We ran r²SCAN on Nb6VFe (space group I4/mmm, No. 139) and found that its antiferromagnetic ordering temperature is 146 K, its T_MFA is 201 K, its magnon energy bandwidth is 113 meV and its maximum magnon propagation speed is 27 km/s.

When YFe6Sn6 (space group P6/mmm, No. 191) is calculated with r²SCAN, the formation enthalpy is -0.08 eV atom⁻¹.

We ran r²SCAN on Zn3MoN4 (space group Pmn21) and found that its theoretical density is 5.97 g cm⁻³, its formation energy ΔE_cp relative to the most competing phases is -128 meV per atom and its crystal binding energy relative to isolated atoms is 4.01 eV atom⁻¹.

We ran r2SCAN+rVV10 on hexagonal close-packed Ar (at 2 GPa) and found that its harmonic average of the effective mass of holes over crystal directions is 1.926 m_0.

When Y2GaC (space group P6_3/mmc, No. 194) is calculated with r²SCAN, the theoretical density is 5.01 g cm⁻³, the crystal binding energy relative to isolated atoms is 5.12 eV atom⁻¹ and the D(E_F) is 0.845 per eV per atom.

We ran r2SCAN with HSE06 band edges on an IrSn2/Ge(111) Schottky contact (remark: this method failed its lab check) and found that its n-type SBH is 0.60 eV and its p-type SBH is 0.05 eV.

When TaPdPt3 (space group C2/c, No. 15) is calculated with r²SCAN, the N(E_F) including spin-orbit coupling is 0.69 per eV per atom.

We ran r²SCAN on SrCa2LaIn4 (space group R-3m, No. 166) and found that its average Bader volume of Sr is 20.9 Å3, its average Bader volume of Ca is 16.0 Å3, its average Bader volume of La is 26.6 Å3 and its average Bader volume of In is 40.7 Å3.